Calculated properties

We ran r2SCAN+DMFT at 600 K with a U on the anions, paramagnetic, at long wavelengths on HfV2O6 in Pbcn (double counting: following, bands: r2scan, kelvin: 600, wavelength: 633) and found that its long-wave refractive index by DMFT is 2.359.
When K6Co2O5 in P42/mnm is calculated with PBEsol+DMFT at 600 K with no U on the anions, paramagnetic, at long wavelengths, the long-wave refractive index by DMFT is 1.883.